At the RPBE level, the (110) surface of Ti3Ge in P42/n shows a RPBE-calculated nitrogen adsorption energy ΔE_N* of -1.80 eV.
At the RPBE level, a (001) slab of AlZn3Ca4 in Pmm2, No. 25 shows a RPBE-calculated nitrogen adsorption energy ΔE_N* of -0.59 eV.